DFT results

| formula | space group | theory | remark | result |
|---|---|---|---|---|
| GeS | Pmn2₁ | DFT-LDA | doubtful | cell volume (Z = 2) 75.60 Å³ |
| Sr₄Zr₃PbO₁₂ | Im3̄m | r2SCAN+rVV10 | - | cell volume V 573.3 Å³; number of formula units Z 2 |
| LiNb₄O₈ | P1̄ | r2SCAN meta-GGA | - | cell volume (13 atoms) 144.7 Å³ |
| Ni₂O₃ | R3̄c | r2SCAN+U+rVV10 | - | cell volume (hexagonal axes, Z = 6) 270.9 Å³ |
| BaGa₂Ge₂ | I4/mmm | r2SCAN meta-GGA | - | unit cell volume 235.8 Å³; number of formula units Z 2 |
| GeSiO₄ | C222₁ | r2SCAN meta-GGA | - | volume of the unit cell (24 atoms) 344.2 Å³ |
| Sn3PtS2Se6 | P2/m | MACE-MPA-0+D3(BJ) (machine-learned potential) | - | cell volume 285.1 Å³; number of formula units Z 1 |
| Cu₂ZnGeS₄ | Ama2 | PET-MAD-S 1.6 (machine-learned potential) | - | unit cell volume (32 atoms) 594.1 Å³ |
| BaAu2AgZn2 | C2/m | GGA-PBEsol | - | unit cell volume (12 atoms) 255.6 Å³; volume per atom 21.30 Å³ |
| CaSe₂ | Pnnm | PET-OMAD-S (machine-learned potential) | - | unit cell volume (6 atoms) 169.7 Å³ |
| FrU(PO₄)₂ | P3̄m1 | r2SCAN+U | - | cell volume (12 atoms) 234.2 Å³ |
| LaRh₃In₃ | I4/mmm | r2SCAN meta-GGA | - | unit cell volume 572.9 Å³; number of formula units Z 4; volume per atom 20.46 Å³ |
| Fe4Co | I4/mmm | PET-OMat-S (machine-learned potential) | - | conventional cell volume 115.2 Å³; number of atoms in the cell 10 |
| CuBrCl3 | P-1 | r2SCAN+rVV10 | - | unit cell volume 242.6 Å³; number of formula units Z 2; volume per atom 24.26 Å³ |
| AlTa₃N₆ | P4̄m2 | r2SCAN meta-GGA | - | unit cell volume 113.7 Å³; number of formula units Z 1 |
| WMo | P2₁/m | EAM (force field) | - | volume of the conventional unit cell 63.38 Å³; number of formula units Z 2 |
| CaBi₂ | Cmcm | rev-vdW-DF2 | - | unit-cell volume (12 atoms) 367.2 Å³ |
| Na3MoO3F3 | R3 | PET-OMat-S (machine-learned potential) | - | volume of the conventional unit cell (hexagonal axes, 30 atoms) 415.9 Å³ |
| ScNbCN | R3m | r2SCAN meta-GGA | - | cell volume V (hexagonal axes, 12 atoms) 136.1 Å³ |
| CaLiIn₅ | P4/mmm | GGA-PBEsol | - | volume of the conventional unit cell 167.1 Å³; number of atoms in the cell 7 |
| BiSb₃S₃Te₃ | Cm | PET-MAD-S 1.6+D3(BJ) (machine-learned potential) | - | unit-cell volume (20 atoms) 581.9 Å³; volume per atom 29.09 Å³ |
| ScInYN3 | P3m1 | GGA-PBEsol | - | unit cell volume 75.76 Å³; number of atoms in the cell 6 |
| AgSnP | R3m | GGA-PBEsol | - | unit cell volume (hexagonal axes) 238.1 Å³; number of atoms in the cell 9; volume per atom 26.45 Å³ |
| SrSc8Hf9N18 | P-31m | r2SCAN meta-GGA | - | unit cell volume 423.7 Å³; number of atoms in the cell 36 |
| Cu4Cd4AsP3 | P-43m | MACE-MPA-0 (machine-learned potential) | - | conventional cell volume 225.9 Å³; number of formula units Z 1; volume per atom 18.82 Å³ |
| pseudowollastonite-type SrSiO₃ | - | GGA-PBEsol | - | volume of the conventional unit cell 885.0 Å³; number of formula units Z 12 |
| SiGe | P-3m1 | PET-MAD-S 1.6 (machine-learned potential) | - | conventional cell volume 257.3 Å³; number of formula units Z 6; volume per atom 21.44 Å³ |
| Pt₃AuAs₈ | R3̄ | r2SCAN meta-GGA | - | conventional cell volume (hexagonal axes, Z = 3) 671.4 Å³ |
| C₂F₄ | P2₁/c | r2SCAN+rVV10 | - | cell volume V 139.1 Å³; number of atoms in the cell 12; volume per atom 11.59 Å³ |
| PtSnBr₄Cl₂ | P1 | rev-vdW-DF2 | - | unit cell volume 233.8 Å³; number of atoms in the cell 8 |
| SbAl | I4₁/amd | PET-OMAD-S (machine-learned potential) | - | unit-cell volume (Z = 4) 177.9 Å³; volume per atom 22.24 Å³ |
| Na₂MgGe | P6₃/mmc | GGA-PBE | - | unit cell volume 196.6 Å³; number of atoms in the cell 8 |